Simulation summary

| compound | space group | theory | result |
|---|---|---|---|
| InGa2AlP4 | P-42m | HSE | unit-cell volume 172.8 Å³; number of formula units Z 1; volume per atom 21.60 Å³ |
| TiAuTl | F-43m | HISS | unit-cell volume (Z = 4) 251.5 Å³ |
| Cs | #166 | r2SCAN+SOC | unit-cell volume (hexagonal axes) 372.7 Å³; number of atoms in the cell 3 |
| In3AlBi4 | #215 | r2SCAN+rVV10 | unit-cell volume 290.0 Å³; number of formula units Z 1 |
| Cd2PbS2Te | #44 | HSE | unit-cell volume (Z = 2) 368.1 Å³ |
| Co3Ni3Ge2Si4 | #6 | GGA-PBEsol | unit-cell volume 140.2 Å³; number of atoms in the cell 12 |
| AgBr | R-3m | vdW-DF-cx | unit-cell volume (hexagonal axes) 317.9 Å³; number of formula units Z 6; volume per atom 26.49 Å³ |
| AgBi3Se6 | #2 | vdW-DF3-opt1 | unit-cell volume (10 atoms) 270.3 Å³; volume per atom 27.03 Å³ |